With r²SCAN, we obtain for C14 TiCr2 [P63/mmc] an E$_{coh}$ of 3.78 eV atom⁻¹. Calculations on anosovite-type tritantalum pentanitride with r²SCAN yield an E$_{coh}$ of 7.25 eV atom⁻¹. With r2SCAN+rVV10, we obtain for tetragonal thorium oxide sulfide [P4/nmm, No. 129] an E$_{coh}$ of 7.50 eV atom⁻¹. With r²SCAN, we obtain for hexagonal MnPtGa an E$_{coh}$ of 4.57 eV atom⁻¹. With r²SCAN, we obtain for cubic Li$_{2}$Pt$_{3}$B [P4$_{3}$32, No. 212] an E$_{coh}$ of 4.99 eV atom⁻¹. With r²SCAN, we obtain for monoclinic Li2ZrO3 [C2/c] an E$_{coh}$ of 5.85 eV atom⁻¹.